DFT results

compound & space group & system & theory & result \\
\hline
BaSr7Cu4Co4O24 & Cm & - & HSE06 & magnitude of the largest Co magnetic moment within atomic spheres 3.07 Bohr magnetons; magnitude of the largest Cu magnetic moment within atomic spheres 0.88 Bohr magnetons; magnitude of the largest O magnetic moment within atomic spheres 0.34 Bohr magnetons \\
Sr2MnTaO6 & P21/c & at 300 K & r2SCAN+U & κ_lat 3.4 W m-1 K-1; lattice thermal conductivity κ_pure of isotopically pure material 3.4 W m-1 K-1; lattice contribution to the thermal conductivity with 100 nm grains 2.9 W m-1 K-1; lattice component of thermal diffusivity 1.3 mm²/s; C_V 2.66 MJ/(m³ K); heat-capacity-weighted anharmonic linewidth (% of frequency) 2.8 \\
K4SiGeP4 & I222 & +2% uniaxial strain along [001] & optB86b-vdW & calculated electronic band gap 1.05 eV \\
LaMgSn6 & P4/mmm & - & r2SCAN & C11 91.5 GPa; C12 36.3 GPa; C13 44.0 GPa; C33 72.9 GPa; C44 24.1 GPa; C66 15.5 GPa \\